r²SCAN run on Pd2TlF5 in No. 74 finished: mean Bader basin volume (Tl) = 29.9 Å³, mean Bader basin volume (Pd) = 15.6 Å³, mean Bader basin volume (F) = 13.6 Å³
r²SCAN run on Mg2Sc5 in No. 139 finished: mean Bader basin volume (Sc) = 22.2 Å³, mean Bader basin volume (Mg) = 25.7 Å³
r²SCAN run on Ga4Pt5Ba2 in No. 69 finished: mean Bader basin volume (Ba) = 24.7 Å³, mean Bader basin volume (Pt) = 23.6 Å³, mean Bader basin volume (Ga) = 14.9 Å³
r²SCAN run on Fe4ZrY in No. 216 finished: mean Bader basin volume (Y) = 14.3 Å³, mean Bader basin volume (Zr) = 15.8 Å³, mean Bader basin volume (Fe) = 16.1 Å³